Simulation summary

r²SCAN predicts that CaMgGeO4 (space group Pnma) has an average linear CTE at 100 K of 3.2 10⁻⁶/K, an average linear CTE at 200 K of 7.4 10⁻⁶/K, an average linear CTE at room temperature of 9.4 10⁻⁶/K, an average linear CTE at 400 K of 10.3 10⁻⁶/K, an average linear CTE at 500 K of 10.8 10⁻⁶/K and an average linear CTE at 700 K of 11.3 10⁻⁶/K. HSE predicts that TiTaNiAl5 (space group P4/mmm) has a magnetic moment per atom of 0.34 Bohr magnetons per atom. r2SCAN+D3(BJ) gives a sheet of MgBrAt (space group C2/m) (1 layer) an energy of cleavage of 0.20 J m⁻². r²SCAN gives SrPdAu2Ge (space group Imm2) an ε_1 at 633 nm of -3.5 and an absorptive part ε_2 of the complex permittivity for 633 nm light of 14. r²SCAN gives ErCu(TeO3)2Br (space group P2_1/c) a single-crystal elastic constant C46 of -6.6 GPa. r²SCAN gives GaCrS3 (space group Pnma) an electron mass parallel to the b-axis of 2.5 m_e, an electron m* (∥ a) of 4.8 m_e and an electron effective mass m_e* along the c direction of 5.1 m_e. AFQMC on cohesion (with the RPA's size correction) predicts that zircon-type ScAsO4 (space group I41/amd) has an AFQMC cohesive energy of 5.55 eV/atom and a ratio of the correlation contribution to the total cohesive energy of 41 %. r2SCAN+rVV10 with HSE06 band edges gives Ge2As2Te5(0001) [P-3m1] grown on TlI(010) [Cmcm] an E_v(Ge2As2Te5) - E_v(TlI) of 0.80 eV.